First-principles data

Q: What does r2SCAN meta-GGA give for MgIn2Sn5 (Imm2)?
A: The ΔE_hull is 158 meV/atom, the E_coh per atom is 2.74 eV/atom, the DOS at E_F is 0.50 per eV per atom, the unrenormalised electronic heat capacity coefficient is 9.36 mJ/(mol K²), the mass density is 6.70 g/cm³ and the E_form (SOC) is 0.112 eV/atom.